First-principles data

formula & space group & case & method & linear specific heat coefficient γ [mJ/(mol K²)] \\
\hline
NiNb2As & P21/m & - & PBEsol+DMFT & 6.712 \\
FeCo7 & P-6m2 & - & PBEsol+DMFT & 98.88 \\
InRuZr2 & P4/mmm & - & PBEsol+DMFT & 8.384 \\
NiPtGe & P4/nmm & - & PBEsol+DMFT & 0.939 \\
IrCoGe4 & P4/mmm & (101) surface, 6.6 Å film & PBEsol+DMFT & 11.328 \\
Al3GaMn & Imma & biaxially strained by +1.5% in the (001) plane, cell otherwise fixed & PBEsol+DMFT & 12.325 \\
Zr2Ni2Li & P4/mbm & - & PBEsol+DMFT & 11.850 \\
CoFeTi2Sb2 & R3m & - & PBEsol+DMFT & 41.124 \\